{"formula": "Na2Ti3Cl8 (sodium titanium chloride)", "sg": "C2/m", "xc": "r2SCAN+U and HSE06", "highest longitudinal-optic (LO) polar mode frequency [cm⁻¹]": 309}
{"formula": "Ba2V3O9 (barium vanadium oxide)", "sg": "P21", "xc": "PBEsol+U", "highest longitudinal-optic (LO) polar mode frequency [cm⁻¹]": 953}
{"formula": "BiMn2O2(PO4)", "sg": "Pnma", "xc": "r2SCAN+U and HSE06", "highest longitudinal-optic (LO) polar mode frequency [cm⁻¹]": 1120}
{"formula": "Ni2SiO4 olivine", "xc": "r2SCAN+U and HSE06", "highest longitudinal-optic (LO) polar mode frequency [cm⁻¹]": 1047}